| crystal | space group | theory | result |
|---|---|---|---|
| tetragonal K$_{2}$TeO$_{2}$F$_{4}$ | I4/m | r²SCAN | O-site V$_{zz}$ 17.0 ×10²¹ V/m²; asymmetry parameter of the electric field gradient at O 0.00; absolute value of the nuclear quadrupole coupling constant of oxygen 10.5 MHz; highest zero-field quadrupole resonance frequency of the O nuclei 3.15 MHz; F-site V$_{zz}$ 13.9 ×10²¹ V/m²; asymmetry parameter of the electric field gradient at F 0.09 |
| monoclinic K$_{3}$CoBr$_{6}$ | P2$_{1}$/c | r²SCAN+U+rVV10 | Co-site V$_{zz}$ 16.0 ×10²¹ V/m²; asymmetry parameter of the electric field gradient at Co 0.55; absolute value of the nuclear quadrupole coupling constant of cobalt 163 MHz; highest zero-field quadrupole resonance frequency of the Co nuclei 33.8 MHz |